{"formula": "β-Zr₂O(PO₄)₂", "case": "at 600 K", "xc": "DFT (r2SCAN)", "lattice heat conductivity [W/m·K]": 2.9, "phonon thermal conductivity of the isotopically pure crystal [W/m·K]": 2.9, "lattice thermal conductivity at a grain size of 100 nm [W/m·K]": 2.5, "phononic thermal diffusivity [mm²/s]": 1.1, "C_V/V [MJ/(m³ K)]": 2.70, "heat-capacity-weighted anharmonic phonon linewidth as a percentage of frequency": 4.6}
{"formula": "Na₂VOF₄", "sg": "C2/c", "case": "at 300 K", "xc": "r2SCAN+U", "lattice heat conductivity [W/m·K]": 1.2, "phonon thermal conductivity of the isotopically pure crystal [W/m·K]": 1.2, "lattice thermal conductivity at a grain size of 100 nm [W/m·K]": 1.2, "phononic thermal diffusivity [mm²/s]": 0.46, "C_V/V [MJ/(m³ K)]": 2.67, "heat-capacity-weighted anharmonic phonon linewidth as a percentage of frequency": 7.1}
{"formula": "AlSe", "sg": "P6₃/mmc", "case": "at 300 K", "xc": "r2SCAN+rVV10", "lattice contribution to the thermal conductivity parallel to a [W/m·K]": 34, "LTC along the b-axis [W/m·K]": 34, "κ_ph ∥ c [W/m·K]": 1.9}
{"formula": "Zn₂Ga₂O₅", "sg": "R3m", "case": "at 600 K", "xc": "DFT (r2SCAN)", "lattice contribution to the thermal conductivity parallel to a [W/m·K]": 5.1, "LTC along the b-axis [W/m·K]": 5.1, "κ_ph ∥ c [W/m·K]": 4.5}
{"formula": "InMoO₄", "sg": "P2₁/c", "case": "at 300 K", "xc": "r2SCAN+U", "lattice contribution to the thermal conductivity parallel to a [W/m·K]": 4.2, "LTC along the b-axis [W/m·K]": 6.8, "κ_ph ∥ c [W/m·K]": 6.0}
{"formula": "CaGeIrO6", "sg": "P-31c", "case": "at 600 K", "xc": "DFT (r2SCAN)", "lattice contribution to the thermal conductivity parallel to a [W/m·K]": 5.8, "LTC along the b-axis [W/m·K]": 5.8, "κ_ph ∥ c [W/m·K]": 2.1}
{"formula": "Ba₂Mg₂CuP₃", "sg": "P6₃/mmc", "case": "at 300 K", "xc": "DFT (r2SCAN)", "lattice contribution to the thermal conductivity parallel to a [W/m·K]": 3.0, "LTC along the b-axis [W/m·K]": 3.0, "κ_ph ∥ c [W/m·K]": 2.4}
{"formula": "HfSe₂", "sg": "R-3m", "case": "at 600 K", "xc": "r2SCAN+rVV10", "lattice heat conductivity [W/m·K]": 4.1, "phonon thermal conductivity of the isotopically pure crystal [W/m·K]": 4.1, "lattice thermal conductivity at a grain size of 100 nm [W/m·K]": 2.6, "phononic thermal diffusivity [mm²/s]": 2.6, "C_V/V [MJ/(m³ K)]": 1.58, "heat-capacity-weighted anharmonic phonon linewidth as a percentage of frequency": 6.1}
{"formula": "CaMg₃O₄", "sg": "Cmmm", "case": "at 600 K", "xc": "DFT (r2SCAN)", "lattice contribution to the thermal conductivity parallel to a [W/m·K]": 6.8, "LTC along the b-axis [W/m·K]": 6.4, "κ_ph ∥ c [W/m·K]": 7.0}
{"formula": "Cd₄Te₃Se", "sg": "R3m", "case": "at 300 K", "xc": "r2SCAN+rVV10", "lattice heat conductivity [W/m·K]": 3.3, "phonon thermal conductivity of the isotopically pure crystal [W/m·K]": 3.4, "lattice thermal conductivity at a grain size of 100 nm [W/m·K]": 1.9, "phononic thermal diffusivity [mm²/s]": 2.7, "C_V/V [MJ/(m³ K)]": 1.22, "heat-capacity-weighted anharmonic phonon linewidth as a percentage of frequency": 3.2}
{"formula": "Al₂SbTe₄", "sg": "P4/nnc", "case": "at 600 K", "xc": "r2SCAN+rVV10", "lattice contribution to the thermal conductivity parallel to a [W/m·K]": 0.72, "LTC along the b-axis [W/m·K]": 0.72, "κ_ph ∥ c [W/m·K]": 1.3}
{"formula": "O3-KCrS₂", "case": "at 600 K", "xc": "DFT (r2SCAN)", "lattice contribution to the thermal conductivity parallel to a [W/m·K]": 5.5, "LTC along the b-axis [W/m·K]": 5.5, "κ_ph ∥ c [W/m·K]": 2.5}